Calculations on WP2 (space group C2/m) with SevenNet-0 (machine-learned potential) yield a unit cell volume (12 atoms) of 178.6 Å³.
With r2SCAN+rVV10, we obtain for RbSrCaCl5 (space group Ima2) a unit cell volume of 853.8 Å³ and a number of formula units Z of 4.
With r2SCAN-L, we obtain for ZrAl₃ (space group P4/mmm, no. 123) a unit cell volume (4 atoms) of 70.18 Å³.
Calculations on RuSrGe₃ (space group I4mm, no. 107) with MACE-MPA-0 (machine-learned potential) yield a unit cell volume (10 atoms) of 209.8 Å³ and a volume per atom of 20.98 Å³.
Calculations on CuScP₂Se₆ (space group P-31c, no. 163) with r2SCAN+D3(BJ) yield a unit cell volume of 460.8 Å³, a number of atoms in the cell of 20 and a volume per atom of 23.04 Å³.
With DFT-LDA, we obtain for V₂SiP₂S₂ (space group P-6m2, no. 187) a unit cell volume of 109.0 Å³, a number of formula units Z of 1 and a volume per atom of 15.58 Å³.
With Stillinger-Weber (force field), we obtain for Cd₂SeTe (space group P3m1, no. 156) a unit cell volume (16 atoms) of 491.7 Å³ and a volume per atom of 30.73 Å³.
With r2SCAN meta-GGA, we obtain for L12 NiPt₃ (remark: not the ground state) a unit cell volume of 57.28 Å³, a number of atoms in the cell of 4 and a volume per atom of 14.32 Å³.